Computed values

- La3Pd3Bi4 in I-43d: r²SCAN+rVV10 real relative permittivity (n² − k²) at 633 nm 8.4, imaginary part of the relative permittivity at 633 nm 15